Simulation summary

Within PET-OMat-S (machine-learned potential), Mg3Zr2Ru in P4/mmm, #123 is found to have a mean atomic volume of 21.0 Å³ per atom.
SrCuScS3 in Cmcm, #63 (300 K) was studied in r2SCAN, where its upper cut-off frequency enclosing 50% of the integrated spectral thermal conductivity κ(ω) equals 60 cm-1 and its upper cut-off frequency enclosing 90% of the integrated spectral thermal conductivity κ(ω) equals 189 cm-1.